With PBEsol, we obtain for Y2Au6Al [C2/m] (remark: doubtful: it relaxed to a cell whose proportions differ from the given one's by over 8%) a volume of the unit cell of 351.3 Å³ and a number of atoms in the cell of 18.
Calculations on the actinium copper ruthenium oxide Ac₃Cu₂RuO₉ [C2/m, #12] with r2SCAN+U yield a volume of the unit cell (30 atoms) of 385.5 Å³.
With PBE, we obtain for the samarium iron nickel boride Sm₂Fe₄NiB₄ [C2/m, #12] a volume of the unit cell (Z = 2) of 273.7 Å³ and a volume per atom of 12.44 Å³.
With PBEsol, we obtain for LaYO₂F₂ [R3m, #160] a volume of the unit cell (hexagonal axes) of 255.9 Å³ and a number of atoms in the cell of 18.
Calculations on ordered Ge₀.₂₅Si₀.₇₅ [P3m1, #156] with PBE yield a volume of the unit cell (4 atoms) of 84.61 Å³.
With LDA, we obtain for Se [Pm-3m] a volume of the unit cell (1 atom) of 22.29 Å³ and a volume per atom of 22.29 Å³.
Calculations on Cd3Zn2TeSe4 [C2] with r2SCAN yield a volume of the unit cell (20 atoms) of 546.6 Å³.
Calculations on ordered ZrS₁.₅Se₀.₅ [C2/m, #12] with r2SCAN+D3(BJ) yield a volume of the unit cell of 577.0 Å³, a number of atoms in the cell of 24 and a volume per atom of 24.04 Å³.
Calculations on MgSiSb2 [I-42d] with r2SCAN yield a volume of the unit cell (Z = 4) of 483.4 Å³ and a volume per atom of 30.21 Å³.
Calculations on intermetallic CaBi₂ [Cmcm, #63] with PBE+D3 yield a volume of the unit cell (12 atoms) of 357.1 Å³.
Calculations on Mn2NiGaN [P4/mmm] with vdW-DF-cx yield a volume of the unit cell of 53.05 Å³ and a number of atoms in the cell of 5.
With PBEsol, we obtain for the niobium aluminum carbide Nb₂AlC [R3̄m, #166] a volume of the unit cell (hexagonal axes) of 174.9 Å³ and a number of atoms in the cell of 12.